PdAuSn₂ in P3̄m1 / PET-OMat-S (machine-learned potential) / unit cell volume 88.64 Å³ / number of atoms in the cell 4
CuGaCd in Pmmm / PET-OMAD-S (machine-learned potential) / unit cell volume 52.67 Å³ / number of atoms in the cell 3